Simulation summary

With perturbation theory for the dielectric response (r2SCAN), we obtain for Y₂Se₂S in Immm, no. 71 a high-frequency relative permittivity used in polaron modelling of 6.24. With r²SCAN, we obtain for Zr₂N₂Se in P6₃/mmc, no. 194 a high-frequency relative permittivity used in polaron modelling of 9.34 and a total (electronic + ionic) dielectric constant used for polaron modeling of 22.9. Calculations on LiZr₂N₃ in Immm, no. 71 with r²SCAN yield a high-frequency relative permittivity used in polaron modelling of 8.90 and a total (electronic + ionic) dielectric constant used for polaron modeling of 55.6. Calculations on BiI₃ in C2/m, no. 12 with perturbation theory for the dielectric response (r2SCAN) yield a high-frequency relative permittivity used in polaron modelling of 6.55.